First-principles data

SiH₂S (Pmmn, No. 59) by r2SCAN+rVV10 => electron effective mass 0.66 m0
Cu₂MgSe₂ (R3̄m, No. 166) by r2SCAN meta-GGA => energy above the hull (EAH) 71 meV/atom, cohesive energy of the solid 3.53 eV per atom, mass per unit volume 5.71 g/cc
La₂YRu (Pnma, No. 62) by r2SCAN meta-GGA => mean Bader basin volume V_Bader of La 29.8 Å^3, mean Bader basin volume V_Bader of Y 24.6 Å^3, mean Bader basin volume V_Bader of Ru 33.8 Å^3
BaCa2Pd (Cmcm) by r2SCAN meta-GGA => L* 80, CIE 1976 a* coordinate 0.00, color parameter b* 11, chroma C* 11
TaFe (R3̄m, No. 166) by r2SCAN meta-GGA => net spin moment 0.0 μB per atom
Cs3Mn2H9 (P63/mmc) by r2SCAN meta-GGA => computed E_gap 1.4 eV
Cd₂SnSiAs₄ (I4̄2m, No. 121) by DFT-LDA => minimum optical phonon frequency ω_min at the Γ point (imaginary modes negative) 47.11 1/cm
Sn₂PtSe₆ (P3̄1m, No. 162) by r2SCAN+rVV10 (remark: without LO-TO splitting) => highest phonon wavenumber at q = 0 (without LO–TO splitting) 238 1/cm
Ba₃Au₂In₃ (Cmcm, No. 63) by r2SCAN meta-GGA => Drude plasma energy ħΩ_p 2.86 eV, Fermi velocity vF (rms) 3.95 ×10⁵ m/s, resistivity–mean free path product (ρλ) 24.9 ×10⁻¹⁶ Ω m², plasma frequency along the direction where it is lowest 2.54 eV, maximum plasma frequency 3.33 eV, ρλ along the most favorable axis 18.1 ×10⁻¹⁶ Ω m²
BaTiO₃ (Amm2, No. 38), As_Ti, substituted fraction x = 1/6 by r2SCAN meta-GGA => maximum site-projected spin moment 0.177 μ_B
BaZn(CO₃)F₂ (P6₃/m, No. 176), electrons by PBEsol on HSE06 bands => DOS effective mass including valley degeneracy at 300 K 0.53 m0, effective density of states (300 K) 0.97 ×10¹⁹ per cm³, modeled Seebeck coefficient at a carrier concentration of 1 × 10¹⁸ cm⁻³ and 300 K -380 μV/K, modeled maximum power factor at 300 K 1.2 μW/(cm K²), optical permittivity ε_opt 2.70, static dielectric constant 13.6
ZrRhBi (F4̄3m, No. 216), T = 300 K by r2SCAN meta-GGA => median heat-carrier MFP 88 nm, median group velocity vg of the heat carriers 2.3 km/s, τ_median of heat-conducting phonons 34 ps
K2CaSn2S4 (C2/m) by r2SCAN+rVV10 => me* along b 0.21 m0, electron effective mass at 6° from the c axis 0.98 m0, me* at 6° from the (100) plane normal 2.5 m0
Y2MgZrO6 (P21/c) by r2SCANh => computed minimum direct band gap 6.20 eV, mass per unit volume 5.33 g/cc, energy above the lowest-energy combination of other phases 53 meV/atom
Sb₂SiO₅ (Cmc2₁, No. 36) by r2SCAN+rVV10 => mass per unit volume 5.48 g/cc, energy above the lowest-energy combination of other phases 46 meV/atom, cohesive energy of the solid 5.09 eV per atom
Y₂ReC₂ (Pnma, No. 62) by r2SCAN meta-GGA => C11 246 GPa, C12 57.8 GPa, C13 76.6 GPa, C22 285 GPa, C23 66.6 GPa, C33 216 GPa
Ti₃O₃N₂ (Cmc2₁, No. 36) by r2SCAN meta-GGA => linear pressure coefficient of Eg 2.8 meV/GPa, computed V(dE_g/dV) -0.54 eV, bulk modulus B 197 GPa
CsInTe₂ (C2/c, No. 15) by r2SCAN+rVV10 => energy above the hull (EAH) 0.0 meV/atom, cohesive energy of the solid 3.02 eV per atom, mass per unit volume 4.87 g/cc, SOC-corrected formation energy -0.913 eV per atom
Fe₇InCN (P4₂/mmc, No. 131) by r2SCAN meta-GGA => net spin moment 1.7 μB per atom
Li₄CuNBrCl (Imm2, No. 44), biaxially strained by +1% in the (010) plane by DFT (PBEsol) => cell volume per atom 16 Å³/atom
bismuthinite (Bi₂S₃) (Pnma, No. 62), pressure: 4 GPa by rev-vdW-DF2 => computed E_gap 1.0 eV; vs observed: Bi2S3 (orthorhombic, Pnma) at ambient pressure: band gap 1.3 eV
CaY₂S₄ (Cmcm, No. 63) by r2SCAN shifted to the HSE06 gap => index of refraction for a-polarized light (589 nm) 2.51, nb(589 nm) 2.50, refractive index at 589 nm for light polarized along c 2.44
Y3Cu4Ag2 (C2/m) by r2SCAN meta-GGA => worst-axis ρ0λ 20.1 ×10⁻¹⁶ Ω m²
Sr₂Ag₂AsPO₈ (Amm2, No. 38) by HSE06 hybrid DFT => mean separation ⟨d⟩ between phosphorus and its 4 closest neighbors 1.548 Å